Simulation summary

BeSnP2 (I-42d) by r2SCAN+rVV10, harmonic, at constant volume → harmonic heat capacity at 298 K by r2SCAN 81.2 J/(mol K)
monoclinic Au2Pd3Mn2 (C2/m) by DFT (r2SCAN) → E_hull 54 meV atom⁻¹, E_coh 4.03 eV/atom, electronic density of states at the Fermi level N(E_F) 0.38 per eV per atom, γ_band 6.30 mJ/(mol K²), volumetric mass density 12.47 g/cm^3, SOC-corrected formation energy -0.378 eV/atom
chalcopyrite MgSnAs2 (I-42d) by r2SCAN+rVV10 → lattice vibrational entropy at 50 K 19.2 J/(mol K), lattice vibrational entropy at 100 K 50.4 J/(mol K), lattice vibrational entropy at 200 K 102.0 J/(mol K), lattice vibrational entropy at 298 K 137.6 J/(mol K), lattice vibrational entropy at 600 K 204.8 J/(mol K), lattice vibrational entropy at 1000 K 255.2 J/(mol K)
orthorhombic SmPS (Pnma) by DFT (r2SCAN) → constant-volume heat capacity (Cv, 50 K) 15.9 J/(mol K), constant-volume heat capacity (Cv, 100 K) 39.0 J/(mol K), constant-volume heat capacity (Cv, 200 K) 60.9 J/(mol K), constant-volume heat capacity (Cv, 298 K) 67.8 J/(mol K), constant-volume heat capacity (Cv, 600 K) 72.9 J/(mol K), constant-volume heat capacity (Cv, 1000 K) 74.1 J/(mol K)
tetragonal AlAg3Y4 (P4/mmm) by DFT (r2SCAN) → E_hull 6 meV atom⁻¹, E_coh 3.94 eV/atom, electronic density of states at the Fermi level N(E_F) 0.65 per eV per atom, γ_band 12.24 mJ/(mol K²), volumetric mass density 6.16 g/cm^3
tetragonal Pd3Ge (I4/mcm) by DFT (r2SCAN) → E_hull 21 meV atom⁻¹, E_coh 4.46 eV/atom, electronic density of states at the Fermi level N(E_F) 0.15 per eV per atom, γ_band 1.36 mJ/(mol K²), volumetric mass density 10.93 g/cm^3
LiTb3Al2 (P-3m1) by PET-OMat, by thermodynamic integration → m.p. (universal ML force field) 910 K, ΔH_fus (uMLIP) 66.6 kJ/mol, volume change on melting (universal potential) 3.5 %
rhombohedral PtRh3Sr2 (R-3m) by DFT (r2SCAN) → E_hull 0.0 meV atom⁻¹, E_coh 4.75 eV/atom, electronic density of states at the Fermi level N(E_F) 0.76 per eV per atom, γ_band 10.80 mJ/(mol K²), volumetric mass density 9.82 g/cm^3, SOC-corrected formation energy -0.472 eV/atom
monoclinic La4GeAsS2 (P2/m) by r2SCAN+rVV10 → E_hull 13 meV atom⁻¹, E_coh 5.74 eV/atom, electronic density of states at the Fermi level N(E_F) 0.27 per eV per atom, γ_band 5.04 mJ/(mol K²), volumetric mass density 5.73 g/cm^3
tetragonal NiMn3 (P4/mmm) by DFT (r2SCAN) → E_hull 7 meV atom⁻¹, E_coh 3.72 eV/atom, electronic density of states at the Fermi level N(E_F) 0.69 per eV per atom, γ_band 6.48 mJ/(mol K²), volumetric mass density 6.87 g/cm^3
monoclinic CsNH2SO3 (P21/c) by DFT (r2SCAN) → constant-volume heat capacity (Cv, 50 K) 44.8 J/(mol K), constant-volume heat capacity (Cv, 100 K) 66.4 J/(mol K), constant-volume heat capacity (Cv, 200 K) 92.0 J/(mol K), constant-volume heat capacity (Cv, 298 K) 112.8 J/(mol K), constant-volume heat capacity (Cv, 600 K) 151.2 J/(mol K), constant-volume heat capacity (Cv, 1000 K) 172.0 J/(mol K)
orthorhombic Ti2Hf2CN3 (Pmmm) by DFT (r2SCAN) → lowest zone-center optical phonon frequency (negative if imaginary) 120.4 1/cm, mean coefficient of linear thermal expansion at T = 300 K 6.125 ppm/K, thermodynamic Grüneisen parameter γ_th at 300 K 1.744, heat capacity C_p at 300 K 154.08 J/(mol K), third-law entropy at 298.15 K 144.80 J/(mol K)